AuSb4 (space group #88)
functional: DFT-PBEsol
remark: doubtful: it relaxed to a cell whose proportions differ from the given one's by over 8%
unit cell volume (20 atoms): 520.5 Å³
volume per atom: 26.03 Å³

GaCrSe3 (space group R3m)
functional: r2SCAN+rVV10
unit cell volume (hexagonal axes, 15 atoms): 337.7 Å³